First-principles data

Crystal; Symmetry; Functional; Result
AlPr₁₂Ge₈Si₃; Amm2, #38; r²SCAN; cell volume (Z = 2) 1236 Å³
MoAl4; R-3m; AM05; conventional cell volume (hexagonal axes, Z = 3) 236.7 Å³
Cs₃SmSb₂ (cesium samarium antimonide); Ibam, #72; r2SCAN+rVV10; "volume of the conventional unit cell 1210 Å³; number of formula units Z 4"
CoNi3Si4; R3; PBE; "conventional cell volume (hexagonal axes, Z = 3) 272.0 Å³; volume per atom 11.33 Å³"
TaNb2Ru3; P4/mmm; PBE; "cell volume V 96.08 Å³; number of formula units Z 1"
aluminum antimonide; -; PET-OMat-S+D3(BJ) (machine-learned potential); "unit cell volume 233.1 Å³; number of formula units Z 4"
Ag₃RhHfO₅ (silver rhodium hafnium oxide); Pc, #7; r²SCAN; conventional cell volume (80 atoms) 1122 Å³
Cs3CoO3(O2); Ima2; r2SCAN+U; "unit cell volume (Z = 4) 952.6 Å³; volume per atom 26.46 Å³"
NbVP (niobium vanadium phosphide); P-62m, #189; MACE-MPA-0 (machine-learned potential); "unit cell volume (9 atoms) 124.5 Å³; volume per atom 13.84 Å³"
N₂H₈PtI₆; Fm-3m, #225; r2SCAN+rVV10; "unit cell volume 1371 Å³; number of formula units Z 4"
Mg₂ZrSnO₆ (magnesium zirconium tin oxide); I4/m, #87; rigid-ion Morse (force field); volume of the conventional unit cell (Z = 2) 247.8 Å³
Sb2O5; C2/c; optB88-vdW; cell volume V (28 atoms) 333.8 Å³
MnW₇S₁₆ (manganese tungsten sulfide); P-6m2, #187; HSE06+D3; "unit cell volume 404.6 Å³; number of atoms in the cell 24"
TlAsI₄; Cmmm, #65; revPBE+D3(BJ); "conventional cell volume (12 atoms) 496.5 Å³; volume per atom 41.38 Å³"
CaZn5; P6/mmm; LDA; volume of the unit cell (Z = 1) 95.52 Å³
ordered Hf₀.₅Ti₀.₅SiO₄; C222, #21; r2SCAN+D3(BJ)-ATM; "unit-cell volume 253.6 Å³; number of atoms in the cell 24; volume per atom 10.57 Å³"
CsKPbF₆ (cesium potassium lead fluoride); P3m1, #156; LDA; "conventional cell volume 147.6 Å³; number of atoms in the cell 9; volume per atom 16.40 Å³"
SrCaN (strontium calcium nitride); C2/m, #12; r2SCAN+rVV10; "volume of the conventional unit cell (12 atoms) 318.0 Å³; volume per atom 26.50 Å³"
NbTa₂PO₁₀; Pm, #6; PET-OMAD-S (machine-learned potential); "unit cell volume (Z = 1) 180.6 Å³; volume per atom 12.90 Å³"
InGa₄Al₃P₈ (indium gallium aluminum phosphide); R3m, #160; PBEsol; "cell volume (hexagonal axes) 1002 Å³; number of formula units Z 3; volume per atom 20.87 Å³"
LiScRhSb (lithium scandium rhodium antimonide); F-43m, #216; PET-MAD-S 1.6 (machine-learned potential); "unit-cell volume 264.9 Å³; number of atoms in the cell 16; volume per atom 16.56 Å³"
SrY3V4O16; P-4m2; r²SCAN; "cell volume (24 atoms) 331.7 Å³; volume per atom 13.82 Å³"
magnesium phosphide; Pn-3m, #224; r²SCAN; unit cell volume (10 atoms) 215.1 Å³
CoRhAs₂ (cobalt rhodium arsenide); Pmn2₁, #31; PET-OMat-S (machine-learned potential); "conventional cell volume 118.6 Å³; number of formula units Z 2"